Crystal; Space group; Functional; Mean Ca Bader volume [Å3]; Mean Au Bader volume [Å3]; Mean P Bader volume [Å3]
orthorhombic Ca2Au3P; Pmm2, orthorhombic; r2SCAN; 13.7; 27.6; 22.6